[PET-OMat-S (machine-learned potential)] tetragonal YC₂, (001) plane strained biaxially by -1%: lowest optical phonon at the zone centre (negative if imaginary) = 330.8 cm⁻¹
[r2SCAN+rVV10] MgZn₂Br₆·6H₂O (Immm, orthorhombic): bulk over shear modulus = 5.91, longitudinal sound speed = 2.74 km/s, transverse sound speed = 1.02 km/s, mean sound speed = 1.16 km/s, Debye temperature = 139 K, minimum lattice thermal conductivity = 0.43 W/(m K)
[HSE06+SOC] Sr₂CaMgSe₄ (P2/m, monoclinic), hole-type charge carriers: Seebeck coefficient at 900 K (doping 1e+18 per cm³) = 640 μV/K, Seebeck coefficient at 900 K (doping 1e+19 per cm³) = 443 μV/K, Seebeck coefficient at 900 K (doping 1e+20 per cm³) = 252 μV/K, Seebeck coefficient at 900 K (doping 1e+21 per cm³) = 100 μV/K
[r2SCAN+rVV10] LiH₂At (Cmcm, orthorhombic): mean electron mass = 0.50 electron masses
[r2SCAN] CoIr₂Ga₄ (R3̄m, rhombohedral): nearest neighbours (Ir–Ga) = 2.50 Å, nearest neighbours (Co–Ga) = 2.60 Å
[r2SCAN] V₆AuGa (C2/m, monoclinic): volume = 14.0 Å³ per atom
[r2SCAN+U+rVV10 and HSE06] RbMnBr₃ (P6₃cm, hexagonal): highest polar longitudinal frequency = 218 cm-1
[r2SCAN+U] CuPdP₂O₇ (C2/c, monoclinic): field gradient Vzz (Cu) = -14.2 ×10²¹ V/m², field gradient's asymmetry (Cu) = 0.09, quadrupole coupling size (Cu) = 75.5 MHz, highest NQR line (Cu) = 37.8 MHz, field gradient Vzz (P) = 5.25 ×10²¹ V/m², field gradient's asymmetry (P) = 0.62
[r2SCAN] In₃SeBr₇ (P3m1, trigonal): r2SCAN gap without the coupling = 2.58 eV
[r2SCAN+rVV10] Pr(HSeO₃)(SeO₃) (Pca2₁, orthorhombic): mean electron mass = 4.00 electron masses
[WC] In₂GaAlTe₄ (C2, monoclinic): hole mass (harmonic mean over directions) = 0.580 m_e
[HSE06+SOC] TlBSe₃ (Cc, monoclinic): undoped Seebeck coefficient (best conducting, 900 K) = -736 μV/K, undoped Seebeck coefficient (second, 900 K) = -491 μV/K, undoped Seebeck coefficient (third, 900 K) = 75 μV/K
[r2SCAN with HSE06 band edges] Bi2Al4O9 (Pbam), O vacancy, site 4g at 0.14 0.07 0 (remark: further charges may be stable): zero phonon line (hole capture at charge +1) = 2.43 eV, relaxation energy (hole capture at charge +1) = 1.15 eV, mean phonon energy (hole capture at charge +1) = 43 meV, lower bound on the Huang Rhys factor (hole capture at charge +1) = 26.7, classical barrier to nonradiative capture (hole capture at charge +1) = 0.35 eV, emission peak if radiative (hole capture at charge +1) = 1.28 eV
[r2SCAN] La₃CdAlS₇ (P6₃, hexagonal): mean electron mass = 1.27 electron masses
[r2SCAN] BaBiRuO₆ (P312, trigonal), temp. 600 K: cubic forces at classical thermal displacements percent of harmonic = 22, four phonon percent of heat carrying phonons scattering = 13, tunnelling percent of conductivity = 13
[r2SCAN] CuVO₃ (C2/c, monoclinic): bulk modulus = 30 GPa